Calculated properties

Within r²SCAN, FeCrN2 [No. 122] is found to have a cell volume per atom of 10.8 Å³ per atom.